Computed values

When Ba₂OsAs₂ in I4/mmm is calculated with r2SCAN meta-GGA, the magnetic moment per formula unit is 0.36 μB.
When Cu₃InCl₆ in P31m is calculated with rev-vdW-DF2, the magnetic moment per formula unit is 0.00 μB.
We ran r2SCAN meta-GGA on Y₂InSn₃ in Amm2 and found that its magnetic moment per formula unit is 0.00 μB.
When Cd₃In₂Sn₃O₁₂ in P2₁/m is calculated with r2SCAN meta-GGA, the magnetic moment per formula unit is 0.00 μB.
When Sr₁₂YCu₁₂Sc₁₁Se₃₆ in C2/m is calculated with r2SCAN meta-GGA, the magnetic moment per formula unit is 0.00 μB.
We ran r2SCAN meta-GGA on SrTaN₂ in P6₃/mmc (remark: the magnetic order is undecided) and found that its magnetic moment per formula unit is 0.55 μB.
When ZrV2SSe5 in P3m1 is calculated with DFT-LDA (remark: another spin order may be lower), the magnetic moment per formula unit is 1.48 μB.
We ran r2SCAN+rVV10 on NiV2O6 in C2/c and found that its magnetic moment per formula unit is 2.00 μB.
When FePd2Ni in I4/mmm is calculated with TM, the magnetic moment per formula unit is 4.41 μB.
When AgSnMnTe₃ in P2₁/m is calculated with DFT (PBEsol), the magnetic moment per formula unit is 3.99 μB.
When Th₄Sb₃ in I4̄3d is calculated with r2SCAN meta-GGA, the magnetic moment per formula unit is 2.04 μB.
We ran r2SCAN meta-GGA on KLaPtO₃ in Pmmn and found that its magnetic moment per formula unit is 0.00 μB.
When double perovskite Ba₂NiWO₆ is calculated with r2SCAN meta-GGA (remark: other calculations of this phase find no net moment), the magnetic moment per formula unit is 1.94 μB.
We ran r2SCAN meta-GGA on Ca2YBiO6 in R3 and found that its magnetic moment per formula unit is 0.00 μB.
We ran r2SCAN+U on K₃VF₅ in P6₃/mcm and found that its magnetic moment per formula unit is 0.00 μB.
When BaMnOS in Cmcm is calculated with r2SCAN+rVV10, the magnetic moment per formula unit is 0.00 μB.
When HoY₃Cu₄Ge₄ in P6₃mc is calculated with r2SCAN+rVV10 (remark: 4f moments left out), the magnetic moment per formula unit is 0.00 μB.
We ran HSE06 hybrid DFT on Ca₃Al₂N₄ in C2/c and found that its magnetic moment per formula unit is 0.00 μB.
We ran r2SCAN meta-GGA on TiIn in Pm-3m (remark: doubtful; another spin order may be lower) and found that its magnetic moment per formula unit is 0.56 μB.
When Cu₂₄Ta₈Se₃₁S in R3m is calculated with r2SCANh, the magnetic moment per formula unit is 0.00 μB.
We ran vdW-DF-cx on LiTlO2 in I41/amd and found that its magnetic moment per formula unit is 0.00 μB.
When MnVBO₄ in Pnma is calculated with HSE06 hybrid DFT (remark: the magnetic order is undecided), the magnetic moment per formula unit is 0.00 μB.
When KNd₂NbO₆ in C2/m is calculated with HSE06 hybrid DFT (remark: 4f moments left out), the magnetic moment per formula unit is 0.00 μB.
We ran optB88-vdW on ZnMn₂O₄ in I4₁/amd (remark: in its own antiferromagnetic order) and found that its magnetic moment per formula unit is 0.00 μB.
When Nb7S12 in C2/m is calculated with r2SCAN+rVV10, the magnetic moment per formula unit is 0.00 μB.
When Co₃Ga₂Sb in P4/nmm is calculated with r2SCAN meta-GGA, the magnetic moment per formula unit is 0.00 μB.
When UNI in P4/nmm is calculated with DFT (PBE), the magnetic moment per formula unit is 2.00 μB.
When PbTm₂Se₄ in Pnma is calculated with r2SCAN+rVV10 (remark: 4f moments left out), the magnetic moment per formula unit is 0.00 μB.
We ran DFT (PBE) on Li₅BO₄ in Pmmn and found that its magnetic moment per formula unit is 0.00 μB.
When Mn₅Be₂CN in Pmm2 is calculated with r2SCAN+rVV10, the magnetic moment per formula unit is 3.67 μB.
We ran DFT (PBEsol) on Gd₂Co₂Si₅Ge in Amm2 (remark: another spin order may be lower) and found that its magnetic moment per formula unit is 13.72 μB.
We ran HSE06 hybrid DFT on V₅Tc₅O₂₄ in C2 and found that its magnetic moment per formula unit is 0.00 μB.